{"formula": "BaSb2F12", "sg": "P-1", "case": "substitutional S on the F site (S_F), site 2i at 0.24 0.4 0.55", "xc": "r²SCAN+rVV10 with HSE06 band edges", "remark": "further charges may be stable", "(0/−1) charge transition level above the VBM [eV]": 5.79, "(0/−1) charge transition level below the CBM [eV]": 1.60}
{"formula": "Si-I", "case": "pair made of a Ga substitutional and an Au substitutional (Ga_Si–Au_Si)", "xc": "r²SCAN", "(+1/0) charge transition level above the VBM [eV]": 0.10, "(0/−1) charge transition level above the VBM [eV]": 0.50, "(−1/−2) charge transition level above the VBM [eV]": 0.90}
{"formula": "Sr2ScTaO6", "sg": "P21/c", "case": "F on O's site, site 4e at 0.2 0.01 0.26", "xc": "r²SCAN with HSE06 band edges", "remark": "further charges may be stable", "(+1/0) charge transition level above the VBM [eV]": 4.81, "(+1/0) charge transition level below the CBM [eV]": 0.29}
{"formula": "lime (CaO)", "case": "substitutional Cl on the O site (Cl_O)", "xc": "r²SCAN with HSE06 band edges", "remark": "further charges may be stable", "(+1/0) charge transition level above the VBM [eV]": 5.27, "(+1/0) charge transition level below the CBM [eV]": 0.04}
{"formula": "Zn2BaSi2O7", "sg": "Cmcm", "case": "Ba vacancy (V_Ba)", "xc": "DD-RSH-CAM", "(0/−1) charge transition level above the VBM [eV]": 2.48, "(0/−1) charge transition level below the CBM [eV]": 5.17, "(−1/−2) charge transition level above the VBM [eV]": 2.96, "(−1/−2) charge transition level below the CBM [eV]": 4.69}
{"formula": "Zn7CdSe8", "sg": "F-43m", "case": "Se vacancy (V_Se), site 16e at 0.87 0.87 0.87", "xc": "HSE06", "remark": "further charges may be stable", "(+2/0) charge transition level above the VBM [eV]": 1.14, "(+2/0) charge transition level below the CBM [eV]": 1.07}
{"formula": "Ba2P2S6", "sg": "P21/c", "case": "S vacancy (V_S), site 4e at 0.31 0.53 0.25", "xc": "r²SCAN+rVV10 with HSE06 band edges", "remark": "further charges may be stable", "(+2/+1) charge transition level above the VBM [eV]": 0.35, "(+2/+1) charge transition level below the CBM [eV]": 3.95, "(+1/0) charge transition level above the VBM [eV]": 0.86, "(+1/0) charge transition level below the CBM [eV]": 3.44}
{"formula": "half-Heusler TiPtGe", "sg": "F-43m", "case": "interstitial H", "xc": "HSE06", "(+1/−1) charge transition level above the VBM [eV]": 0.97, "(+1/−1) charge transition level below the CBM [eV]": 0.66}
{"formula": "o-HfO2", "sg": "Pca21", "case": "substitutional Al on the Hf site (Al_Hf)", "xc": "HSE06", "(0/−1) charge transition level above the VBM [eV]": 1.01, "(0/−1) charge transition level below the CBM [eV]": 5.07}
{"formula": "TiIn2O5", "sg": "Pnma", "case": "interstitial In (In_i)", "xc": "r²SCAN with HSE06 band edges", "remark": "further charges may be stable", "(+3/+1) charge transition level above the VBM [eV]": 3.50}
{"formula": "bromellite (BeO)", "case": "substitutional Cu on the Be site (Cu_Be)", "xc": "r²SCAN with HSE06 band edges", "(−1/−3) charge transition level above the VBM [eV]": 9.34, "(−1/−3) charge transition level below the CBM [eV]": 0.23}
{"formula": "amorphous HfSiO4", "case": "In on Si's site, mean over sites", "xc": "HSE06", "remark": "this method failed its lab check; a learned potential made the glass", "(−1/−3) charge transition level above the VBM [eV]": 4.57, "(−1/−3) charge transition level below the CBM [eV]": 1.37}
{"formula": "Hf2Al2Ca2O9", "sg": "Pbcn", "case": "substitutional Li on the Ca site (Li_Ca)", "xc": "DD-RSH-CAM", "remark": "further charges may be stable", "(0/−1) charge transition level above the VBM [eV]": 2.37, "(0/−1) charge transition level below the CBM [eV]": 6.13}
{"formula": "paralstonite BaCaC2O6", "case": "substitutional Ho on the Ca site (Ho_Ca)", "xc": "HSE06", "remark": "4f levels left out", "(+1/−1) charge transition level above the VBM [eV]": 4.17, "(+1/−1) charge transition level below the CBM [eV]": 1.93}
{"formula": "InCuSeS", "sg": "Cc", "case": "H in an interstitial position (H_i)", "xc": "r²SCAN with HSE06 band edges", "(+1/0) charge transition level above the VBM [eV]": 0.99, "(+1/0) charge transition level below the CBM [eV]": 0.01}
{"formula": "CdHgS2", "sg": "Pmn21", "case": "interstitial Cd (Cd_i)", "xc": "r²SCAN+rVV10 with HSE06 band edges", "remark": "further charges may be stable", "(+2/+1) charge transition level above the VBM [eV]": 1.21, "(+2/+1) charge transition level below the CBM [eV]": 0.03, "(+1/0) charge transition level above the VBM [eV]": 1.23, "(+1/0) charge transition level below the CBM [eV]": 0.01}
{"formula": "hexagonal Li3P", "case": "interstitial P (P_i)", "xc": "HSE06", "remark": "further charges may be stable", "(+3/+1) charge transition level above the VBM [eV]": 0.39, "(+3/+1) charge transition level below the CBM [eV]": 0.91, "(+1/−1) charge transition level above the VBM [eV]": 0.63, "(+1/−1) charge transition level below the CBM [eV]": 0.68}
{"formula": "ScCuSrS3", "sg": "Cmcm", "case": "substitutional F on the S site (F_S), site 8f at 0 0.37 0.56", "xc": "HSE06", "(+1/0) charge transition level above the VBM [eV]": 1.85, "(+1/0) charge transition level below the CBM [eV]": 0.04}
{"formula": "SrAgP", "sg": "P63/mmc", "case": "C on P's site", "xc": "r²SCAN with HSE06 band edges", "(0/−1) charge transition level above the VBM [eV]": 0.01, "(0/−1) charge transition level below the CBM [eV]": 0.88}
{"formula": "MgBaAsF", "sg": "P4/nmm", "case": "substitutional Li on the Mg site (Li_Mg)", "xc": "r²SCAN with HSE06 band edges", "(0/−1) charge transition level above the VBM [eV]": 0.09, "(0/−1) charge transition level below the CBM [eV]": 2.11}
{"formula": "B8 MgTe", "case": "interstitial Mg (Mg_i)", "xc": "HSE06", "remark": "further charges may be stable", "(+2/+1) charge transition level above the VBM [eV]": 1.46, "(+2/+1) charge transition level below the CBM [eV]": 0.05, "(+1/0) charge transition level above the VBM [eV]": 1.50, "(+1/0) charge transition level below the CBM [eV]": 0.01}
{"formula": "Ge2SeS", "sg": "Pmc21", "case": "S-on-Ge antisite (S_Ge), site 2b at 0.5 0.36 0.25", "xc": "r²SCAN+rVV10 with HSE06 band edges", "remark": "further charges may be stable", "(0/−2) charge transition level above the VBM [eV]": 0.66, "(0/−2) charge transition level below the CBM [eV]": 0.89}
{"formula": "Ba2Bi2O5", "sg": "P21/c", "case": "O vacancy, site 4e at 0.31 0.73 0.96", "xc": "HSE06", "remark": "further charges may be stable", "(+2/0) charge transition level above the VBM [eV]": 2.02, "(+2/0) charge transition level below the CBM [eV]": 0.99}
{"formula": "Cd4MgTe5", "sg": "R3m", "case": "Te-on-Cd antisite (Te_Cd), site 3a at 0 0 0.4", "xc": "HSE06", "(+2/+1) charge transition level above the VBM [eV]": 0.18, "(+2/+1) charge transition level below the CBM [eV]": 1.60, "(+1/0) charge transition level above the VBM [eV]": 0.42, "(+1/0) charge transition level below the CBM [eV]": 1.36, "(0/−2) charge transition level above the VBM [eV]": 1.33, "(0/−2) charge transition level below the CBM [eV]": 0.45}